Computed values

## Ti6Ni5Zn (C2/m)
r²SCAN results
product of resistivity and electron mean free path along the least favourable axis: 24.1 ×10⁻¹⁶ Ω m²
current spin polarisation P: -13 %

## hexagonal CaYPt (P-62m, hexagonal)
r²SCAN results
product of resistivity and electron mean free path along the least favourable axis: 30.6 ×10⁻¹⁶ Ω m²
current spin polarisation P: 5 %

## Sc11Rh4Al9 (Cmmm)
r²SCAN results
product of resistivity and electron mean free path along the least favourable axis: 60.9 ×10⁻¹⁶ Ω m²

## hexagonal Sc2RhGa3 (P63/mmc, hexagonal)
r²SCAN results
product of resistivity and electron mean free path along the least favourable axis: 63.9 ×10⁻¹⁶ Ω m²
current spin polarisation P: 1 %

## La6Cu2Zn (Immm)
r²SCAN results
product of resistivity and electron mean free path along the least favourable axis: 32.6 ×10⁻¹⁶ Ω m²

## tetragonal CoGaRhS4 (P4122, tetragonal)
r²SCAN results
product of resistivity and electron mean free path along the least favourable axis: 59.5 ×10⁻¹⁶ Ω m²
current spin polarisation P: 100 %

## tetragonal Mn5Al2SiB2 (P4/mbm, tetragonal)
r²SCAN results
product of resistivity and electron mean free path along the least favourable axis: 24.5 ×10⁻¹⁶ Ω m²
current spin polarisation P: -13 %

## tetragonal V2MoFe (P4/mmm, tetragonal)
r²SCAN results
product of resistivity and electron mean free path along the least favourable axis: 10.4 ×10⁻¹⁶ Ω m²
current spin polarisation P: -23 %